DFT results

When monoclinic C$_{4}$H$_{7}$KO$_{6}$ (space group Cc) is calculated with r2SCAN+rVV10 and r2SCAN, the C$_{11}$ is 33.0 GPa, the C$_{12}$ is 18.2 GPa, the C$_{13}$ is 25.3 GPa, the C$_{22}$ is 37.5 GPa, the C$_{23}$ is 16.5 GPa and the C$_{33}$ is 105 GPa. When Mg3AgZn8 (space group P3m1) is calculated with r²SCAN, the C$_{11}$ is 158 GPa, the C$_{12}$ is 50.6 GPa, the C$_{13}$ is 39.6 GPa, the C$_{33}$ is 154 GPa, the C$_{44}$ is 32.5 GPa and the C$_{14}$ is -4.9 GPa. When La8RuZn2 (space group C2/m) is calculated with r²SCAN, the C$_{46}$ is 2.7 GPa. We ran r²SCAN on monoclinic Co$_{2}$Fe$_{8}$Ge (space group C2/m) and found that its C$_{11}$ is 232 GPa, its C$_{12}$ is 132 GPa, its C$_{13}$ is 143 GPa, its C$_{22}$ is 224 GPa, its C$_{23}$ is 141 GPa and its C$_{33}$ is 239 GPa. We ran r2SCAN+rVV10 on ReO2F3 (space group P21/c) and found that its C$_{11}$ is 33.3 GPa, its C$_{12}$ is 8.1 GPa, its C$_{13}$ is 14.6 GPa, its C$_{22}$ is 44.7 GPa, its C$_{23}$ is 12.9 GPa and its C$_{33}$ is 33.3 GPa. We ran r²SCAN on tetragonal MoY$_{2}$SiO$_{8}$ (space group I$\bar{4}$) (remark: elastically unstable) and found that its C$_{16}$ is 60.2 GPa. When orthorhombic BiInZr$_{6}$ (space group Amm2) is calculated with r²SCAN, the C$_{11}$ is 187 GPa, the C$_{12}$ is 73.0 GPa, the C$_{13}$ is 55.8 GPa, the C$_{22}$ is 130 GPa, the C$_{23}$ is 73.8 GPa and the C$_{33}$ is 172 GPa. When tetragonal PdNi$_{3}$Sr$_{2}$As$_{4}$ (space group P$\bar{4}$m2) is calculated with r²SCAN, the C$_{11}$ is 150 GPa, the C$_{12}$ is 66.0 GPa, the C$_{13}$ is 76.4 GPa, the C$_{33}$ is 161 GPa, the C$_{44}$ is 52.8 GPa and the C$_{66}$ is 34.3 GPa. When triclinic SnPdAg$_{2}$F$_{8}$ (space group P$\bar{1}$) is calculated with r²SCAN, the C$_{11}$ is 32.1 GPa, the C$_{12}$ is 26.7 GPa, the C$_{13}$ is 26.2 GPa, the C$_{22}$ is 42.3 GPa, the C$_{23}$ is 33.6 GPa and the C$_{33}$ is 79.9 GPa. When monoclinic Al$_{2}$Ni$_{4}$Sc$_{3}$ (space group C2/m) is calculated with r²SCAN, the C$_{44}$ is 64.5 GPa, the C$_{55}$ is 46.5 GPa, the C$_{66}$ is 50.0 GPa, the C$_{15}$ is 6.5 GPa, the C$_{25}$ is 6.2 GPa and the C$_{35}$ is 13.9 GPa. We ran r²SCAN on rhombohedral Al$_{2}$Ga$_{2}$Ni$_{3}$ (space group R$\bar{3}$m) and found that its C$_{11}$ is 251 GPa, its C$_{12}$ is 119 GPa, its C$_{13}$ is 78.2 GPa, its C$_{33}$ is 276 GPa, its C$_{44}$ is 57.4 GPa and its C$_{14}$ is -20.0 GPa. When La4C7 (space group P21/c) is calculated with r²SCAN, the C$_{11}$ is 148 GPa, the C$_{12}$ is 71.4 GPa, the C$_{13}$ is 64.9 GPa, the C$_{22}$ is 168 GPa, the C$_{23}$ is 59.4 GPa and the C$_{33}$ is 162 GPa. When tetragonal Mo$_{2}$Ta (space group P4/mmm) is calculated with r²SCAN, the C$_{11}$ is 447 GPa, the C$_{12}$ is 159 GPa, the C$_{13}$ is 155 GPa, the C$_{33}$ is 444 GPa, the C$_{44}$ is 87.4 GPa and the C$_{66}$ is 85.9 GPa. We ran r²SCAN on NaBa3NbO6 (space group R-3c) and found that its C$_{11}$ is 160 GPa, its C$_{12}$ is 78.0 GPa, its C$_{13}$ is 50.5 GPa, its C$_{33}$ is 156 GPa, its C$_{44}$ is 39.3 GPa and its C$_{14}$ is -3.6 GPa. When monoclinic AuLa$_{6}$Te$_{5}$ (space group C2/m) is calculated with r2SCAN+rVV10, the C$_{44}$ is 43.1 GPa, the C$_{55}$ is 44.7 GPa, the C$_{66}$ is 30.2 GPa, the C$_{15}$ is -20.4 GPa, the C$_{25}$ is 20.5 GPa and the C$_{35}$ is -0.2 GPa. We ran r2SCAN+U on triclinic Fe$_{2}$V$_{3}$SbP$_{6}$O$_{24}$ (space group P1) and found that its C$_{24}$ is -1.3 GPa, its C$_{25}$ is 12.9 GPa, its C$_{26}$ is 1.5 GPa, its C$_{34}$ is 2.1 GPa, its C$_{35}$ is 11.9 GPa and its C$_{36}$ is -2.5 GPa.